[r2SCAN] Ti3HfCN3 [Amm2], neutral C interstitial, 32-atom cell, from the pure elements: energy of formation = 5.07 eV
[PET-OMat-S+D3(BJ) (machine-learned potential)] ZrPtSSe3 [Pm], neutral S on the Pt site, relative to the pure elements, supercell of 24 atoms: energy of formation = 1.86 eV
[r2SCAN-L] TaCuAl6 [P4/mmm], neutral Al monovacancy (next to 8 Al and 4 Cu), relative to the pure elements, supercell of 32 atoms (remark: doubtful: it includes the strain energy of another functional's geometry): energy of formation = -0.24 eV
[PET-OMAD-S (machine-learned potential)] YSc2RhAl3Si2 [Amm2], neutral Al-on-Y antisite, 36-atom cell, from the pure elements: energy of formation = 2.06 eV